At the AM05 level, Au2B [P63/mmc] shows a unit-cell volume (6 atoms) of 84.06 Å³. According to DFT-r2SCAN, rhombohedral hafnium tungsten nitride HfW2N3 [No. 155] has a unit-cell volume (hexagonal axes) of 382.8 Å³ and a number of formula units Z of 6. According to DFT-PBEsol, orthorhombic Bi2Ag2TeSCl4 [No. 38] has a unit cell volume (Z = 2) of 509.9 Å³. According to DFT-r2SCAN, trigonal tin germanide SnGe [No. 164] has a cell volume of 116.1 Å³ and a number of formula units Z of 2. At the PET-MAD-S 1.6 (machine-learned potential) level, alpha-quartz SiO2 [P3221] shows a unit-cell volume (Z = 3) of 113.9 Å³. According to PET-OMat-S (machine-learned potential), cubic intermetallic VPd3 [No. 221] (remark: not the ground state) has a volume of the unit cell (Z = 1) of 59.14 Å³. According to MACE-MPA-0 (machine-learned potential), tetragonal Hg2SSe [No. 115] has a volume of the conventional unit cell of 116.3 Å³ and a number of formula units Z of 1. According to MACE-MPA-0 (machine-learned potential), monoclinic intermetallic Li3CeBi2 [No. 12] has a unit cell volume (Z = 2) of 286.3 Å³ and a volume per atom of 23.86 Å³. According to PBE+D3, hexagonal GaTlSeTe [No. 187] has a unit-cell volume of 252.6 Å³ and a number of atoms in the cell of 8. At the DFT-PBEsol level, hexagonal tantalum aluminum carbide Ta2Al3C4 [No. 194] shows a cell volume V of 199.3 Å³ and a number of atoms in the cell of 18. According to r2SCAN+D3(BJ), rhombohedral intermetallic MgAg3Ga3 [No. 148] has a unit cell volume (hexagonal axes, 42 atoms) of 782.9 Å³. At the DFT-HSE06 level, monoclinic InLaTlRbO4 [No. 10] shows a conventional cell volume (8 atoms) of 140.3 Å³.